Computed values

crystal & space group & system & functional & result \\
\hline
C$_{10}$H$_{24}$P$_2$O$_4$ & C2/m & - & r2SCAN+D3(BJ) & electron band mass 1.94 m₀ \\
AlGaP$_2$ & P$\bar{4}$m2 & evaluated at temperature T = 600 K & r²SCAN & frequency ω at which the normalized cumulative κ$_L$ reaches 50% 65 cm-1; frequency ω at which the normalized cumulative κ$_L$ reaches 90% 169 cm-1 \\